DFT results

Ru on GaP(110) by r²SCAN with HSE06 band edges (remark: this method failed a lab check: a barrier's change between two contacts on one III–V crystal; this method failed a lab check: a barrier's change between two nitrides or other such compounds on Si or Ge) => n-SBH 1.11 eV, p-SBH 1.12 eV
tetragonal YSi₂(001)/trigonal BaMg₂As₂(101̄1) interface by r²SCAN+rVV10 with HSE06 band edges (remark: this method failed a lab check: a barrier's change between two metals on one substrate) => n-SBH 0.80 eV, p-SBH 0.77 eV
film of Rh(111) on CaO(110) (rock salt type) by r²SCAN+rVV10 with HSE06 band edges => n-SBH 2.50 eV
hexagonal Ho(101̄0)/hexagonal BeO(101̄0) interface by r²SCAN+rVV10 with HSE06 band edges (remark: this method failed a lab check: a barrier's change between two metals on one substrate; 4f levels left out) => n-SBH 4.16 eV, p-SBH 5.43 eV